Crystal  Space group  System  Method  Remark  Result
C6H4BF3O2  P-1  -  DFT-r2SCAN  -  r²SCAN bandgap excluding SOC 3.84 eV
hexagonal Ti<sub>2</sub>Se  P6<sub>3</sub>/mmc  -  PBEsol+DMFT  -  calculated electronic band gap 0.0 eV
tetragonal Ga<sub>2</sub>SbSe<sub>4</sub>  P4/nnc  Cl atom occupying a Se lattice site, in the growth regime where the defect forms most readily  r²SCAN+rVV10 with HSE06 band edges  -  formation energy in the +1 charge state with the Fermi level at the valence band maximum -0.35 eV; formation energy in the -1 charge state with the Fermi level at the valence band maximum 3.20 eV
triclinic CdAlBr<sub>4</sub>  P-1  -  r²SCAN+rVV10 shifted to the HSE06 gap  -  refractive index for 589 nm light polarised at an angle of 15° to the a-axis 1.95; refractive index at 589 nm for light polarized at 15° to b 1.95; refractive index n for 589 nm light polarised normal to (001) 2.11
orthorhombic Ca<sub>3</sub>In<sub>2</sub>As<sub>4</sub>  Pnnm  p-type transport  r²SCAN+SOC  The undoped crystal's own electrons and holes change the coefficient by 10 μV/K or more up to 10¹⁸ per cm³ at 900 K, and the second set's often at heavier doping and lower temperature too. Those values hang on the gap, and on giving electrons and holes the same relaxation time. r2SCAN usually makes a gap too narrow. HSE06 gives these bands a gap of 0.82 eV  maximum PF/τ at 300 K 2.8 ×10¹⁰ W/(m K² s); maximum PF/τ at 600 K 9.2 ×10¹⁰ W/(m K² s); maximum PF/τ at 900 K 18 ×10¹⁰ W/(m K² s)
Sr3Zn3In  Cmcm  -  DFT-r2SCAN  -  ħω_p (intraband, unscreened) 2.76 eV; minimum unscreened ħω_p over polarizations 1.83 eV; lowest plasmon excitation energy 10.31 eV; plasmonic FOM (−Re ε/Im ε) at 633 nm 0.77; opaque-surface solar absorptance α<sub>sol</sub> 36 %; T<sub>vis</sub> of a 10 nm film 36 %
trigonal Ba<sub>3</sub>Fe<sub>2</sub>HfO<sub>9</sub>  P-3m1  -  r²SCAN+U  -  maximum ρλ over the transport axes 109 ×10⁻¹⁶ Ω m²; spin polarisation of the current 100 %
tetragonal Ag<sub>2</sub>AlSbTe<sub>4</sub>  I-4  -  r²SCAN+rVV10  without LO-TO splitting  highest phonon wavenumber at q = 0 (without LO–TO splitting) 292 cm-1
ScAg8Zn4  I4/mmm  -  DFT-r2SCAN  -  reflectivity (450 nm) 63 %; reflectivity (550 nm) 72 %; reflectivity (633 nm) 72 %; reflectivity (650 nm) 74 %
triclinic Mn<sub>16</sub>PdCr<sub>7</sub>O<sub>32</sub>  P-1  -  DFT-HSE06  the magnetic order is undecided  largest local moment 4.10 μB; J<sub>s</sub> 0.08 T; energetic preference for ferromagnetism over the lowest-lying alternative ordering -35.8 meV per magnetic atom
monoclinic Sr<sub>2</sub>PdZn<sub>2</sub>  C2/m  -  DFT-r2SCAN  -  DOS at E<sub>F</sub> 0.59 per eV per atom
orthorhombic K<sub>2</sub>BC<sub>3</sub>N<sub>3</sub>  Fdd2  O atom occupying a N lattice site (5-fold site), 1 in every 12 substituted  DFT-r2SCAN  -  net spin magnetic moment per cell 1 μB; highest spin magnetic moment among all atomic sites 0.218 μB
Sc2MnCuSn4  Amm2  -  v2-sregTM  -  D(E) averaged from about 0.2 eV below to about 0.2 eV above E<sub>F</sub> 0.484 states/eV per atom; degree of spin polarisation around E<sub>F</sub> 10.60 %; highest spin magnetic moment among all atomic sites 2.659 μB
monoclinic Y<sub>2</sub>CuSn<sub>2</sub>  C2/m  -  DFT-r2SCAN  -  Sn 5p PDOS per atom integrated over occupied states 3.1; centroid of the occupied Sn 5p PDOS (E<sub>F</sub> = 0) -2.67 eV
tetragonal Mn<sub>2</sub>Pd<sub>9</sub>Bi  P4/mmm  -  DFT-r2SCAN  -  plasma energy 3.55 eV; v<sub>F</sub>,rms 3.53 ×10⁵ m/s; ρ<sub>0λ</sub> product 16.4 ×10⁻¹⁶ Ω m²; lowest plasma frequency ω<sub>p</sub> 3.40 eV; ω<sub>p</sub>,max 3.62 eV; resistivity–mean free path product along the best axis 15.7 ×10⁻¹⁶ Ω m²
monoclinic Cr<sub>3</sub>Se<sub>3</sub>S  Cm  -  DFT-r2SCAN  -  rms displacement u<sub>rms</sub> of Cr along [100] at T = 298 K 0.079 Å; rms displacement of Cr along the b axis at 298 K 0.083 Å; 298 K rms displacement ⟨u_c²⟩^(1/2) of chromium atoms 0.082 Å; rms displacement u<sub>rms</sub> of Se along [100] at T = 298 K 0.085 Å; rms displacement of Se along the b axis at 298 K 0.080 Å; 298 K rms displacement ⟨u_c²⟩^(1/2) of selenium atoms 0.080 Å
orthorhombic Ca<sub>2</sub>Pd<sub>2</sub>ZnAl  Ibam  -  DFT-r2SCAN  -  shear modulus of elasticity 20.6 GPa; Young's modulus 55.2 GPa; Poisson's ratio ν 0.34; density 5.04 g/cm3; bulk modulus under hydrostatic loading 56.9 GPa; universal anisotropy index A^U 0.71
trigonal K₂AgRhI₆  P-3m1, No. 164  -  r²SCAN+rVV10  -  calculated Kane energy at the minimum direct band gap 0.00 eV
orthorhombic Ca<sub>2</sub>RhSn<sub>6</sub>  Amm2  -  DFT-r2SCAN  -  partial DOS of Ca 3d states at E<sub>F</sub> per eV and Ca atom 0.39; partial DOS of Rh 4d states at E<sub>F</sub> per eV and Rh atom 0.74; partial DOS of Sn 5s states at E<sub>F</sub> per eV and Sn atom 0.038; partial DOS of Sn 5p states at E<sub>F</sub> per eV and Sn atom 0.45
rhombohedral LiSn<sub>2</sub>As<sub>2</sub>  R-3m  -  DFT-PBE  -  V/N 24 Å3/atom
junction between In<sub>0.5625</sub>Al<sub>0.1875</sub>Ga<sub>0.25</sub>As and In<sub>0.3125</sub>Al<sub>0.6875</sub>As<sub>0.875</sub>Sb<sub>0.125</sub> on InP(001)  -  -  HSE06+SOC  -  ΔE<sub>c</sub> (In<sub>0.3125</sub>Al<sub>0.6875</sub>As<sub>0.875</sub>Sb<sub>0.125</sub> relative to In<sub>0.5625</sub>Al<sub>0.1875</sub>Ga<sub>0.25</sub>As) 0.607 eV; ΔE<sub>v</sub> (In<sub>0.5625</sub>Al<sub>0.1875</sub>Ga<sub>0.25</sub>As relative to In<sub>0.3125</sub>Al<sub>0.6875</sub>As<sub>0.875</sub>Sb<sub>0.125</sub>) 0.0464 eV; calculated band gap of In<sub>0.5625</sub>Al<sub>0.1875</sub>Ga<sub>0.25</sub>As 0.882 eV; calculated band gap of In<sub>0.3125</sub>Al<sub>0.6875</sub>As<sub>0.875</sub>Sb<sub>0.125</sub> 1.53 eV
Zn3Fe3(AsO4)4  P21/c  -  r²SCAN+U  -  As–O nearest-neighbor distance 1.66 Å; Zn–O nearest-neighbor distance 1.88 Å; Fe–O nearest-neighbor distance 2.01 Å
tetragonal SrZn<sub>2</sub>InAl  I4mm  -  DFT-r2SCAN  -  V/N 23 Å3/atom
tetragonal Sr<sub>2</sub>S  P4/nmm  -  DFT-HSE06  -  calculated electronic band gap 0.0 eV